## KTlF2 (P21/c)
r²SCAN+rVV10 results
unit cell volume: 314.1 Å³
number of atoms in the cell: 16

## Hf4Fe2In5 (Pbam)
r²SCAN results
volume of the conventional unit cell (22 atoms): 436.5 Å³
volume per atom: 19.84 Å³